crystal, space group, functional, mean distance from S to its nearest neighbour [Å]
CsAlC₂S₃O₃, P1, HSE06, 1.740